Calculated properties

[HSE] ordered Cd0.25Hg0.25Zn0.5Te (#6): volume of the unit cell = 256.8 Å³, number of atoms in the cell = 8
[r²SCAN] CaAlSi (#194): unit-cell volume (Z = 2) = 134.2 Å³
[PET-OMAD-S (machine-learned potential)] Al2Se2Te (#109): cell volume = 560.5 Å³, number of atoms in the cell = 20, volume per atom = 28.02 Å³
[optB86b-vdW] Na2MgSbBr (#129): volume of the conventional unit cell (20 atoms) = 552.4 Å³, volume per atom = 27.62 Å³
[r²SCAN] LiBaBi (#194): unit cell volume = 201.0 Å³, number of formula units Z = 2
[r²SCAN] GeRuSi (Pnma): cell volume V = 177.0 Å³, number of formula units Z = 4
[r²SCAN] MnNi12Sb3 (#123): conventional cell volume = 196.0 Å³, number of formula units Z = 1
[r²SCAN] CaLa(O2)2F (#8): cell volume = 175.4 Å³, number of formula units Z = 2, volume per atom = 12.53 Å³
[r²SCAN] Ho2Mn2Fe2Si2BC (C2/m): unit cell volume = 278.6 Å³, number of formula units Z = 2
[r²SCAN] Mg6Cu7 (#166): volume of the conventional unit cell (hexagonal axes, 39 atoms) = 589.3 Å³, volume per atom = 15.11 Å³
[r2SCAN+U] AgMnCl3 (#148): unit-cell volume (hexagonal axes, 30 atoms) = 685.5 Å³
[r2SCAN+D4] Hg4S3Te (Pmn21): unit cell volume = 445.6 Å³, number of formula units Z = 2
[r2SCAN+rVV10] CoAl (P-6m2): cell volume = 23.89 Å³, number of formula units Z = 1
[SevenNet-l3i5 (machine-learned potential)] GeSn2N4 (#11): unit-cell volume (14 atoms) = 220.8 Å³, volume per atom = 15.77 Å³
[HSE] InHf4N4 (#87): cell volume V (Z = 2) = 255.8 Å³, volume per atom = 14.21 Å³
[SevenNet-l3i5 (machine-learned potential)] NaHF2 (sodium hydrogen fluoride) (#166): volume of the conventional unit cell (hexagonal axes, 12 atoms) = 148.3 Å³